Computed values

VCo2NiSi2 (Pmn21) was studied in MACE-MPA-0 (machine-learned potential), where its unit cell volume (12 atoms) equals 138.0 Å³.